Task: estimate the DFT-r2SCAN result for Sr2MgSnS5 in Cmc2_1, orthorhombic.
Answer: non-polar reference's energy above the crystal 96.5 meV/atom

Task: estimate the DFT-r2SCAN result for KIO2F2 in Pca2_1, orthorhombic.
Answer: non-polar reference's energy above the crystal 203 meV/atom

Q: What does DFT-r2SCAN give for Au3P11 in Cm, monoclinic?
A: The non-polar reference's energy above the crystal is 143 meV/atom.